Computed values

With HSE06, we obtain for Bi₃Na₂O₁₈Os₃Sc₂Ti in P3 a mass per unit volume of 7.62 g/cc.
Calculations on C7H13Cl2Mo2NO6 in P-1 with r2SCAN+rVV10 shifted to the HSE06 gap yield an index of refraction at 589 nm for light polarized almost perpendicular to the ac-plane of 1.76, a refractive index n at 32° from [100] (λ = 589 nm) of 1.94 and a refractive index at 589 nm at 53° to the c axis of 2.12.
With r2SCAN, we obtain for Sm(HCO₂)₃ in R3m a 11 component of the elastic stiffness tensor in Voigt notation of 144 GPa, a 12 component of the elastic stiffness tensor in Voigt notation of 75.2 GPa, a 13 component of the elastic stiffness tensor in Voigt notation of 55.2 GPa, a 33 component of the elastic stiffness tensor in Voigt notation of 136 GPa, a 44 component of the elastic stiffness tensor in Voigt notation of 35.0 GPa and a 14 component of the elastic stiffness tensor in Voigt notation of -9.1 GPa.
With r2SCAN+rVV10 shifted to the HSE06 gap, we obtain for Ba₆N₂Te₃ in R3̄c a calculated onset–gap separation (E_onset − E_gap) of 0.18 eV, a photon energy at which the direct absorption coefficient reaches 10 μm⁻¹ of 2.86 eV, an optical absorption coefficient for vertical transitions at a wavelength of 589 nm of 0.00 per μm and an ideal solar cell efficiency for a 0.5 μm thick absorber with direct absorption only of 10.3 %.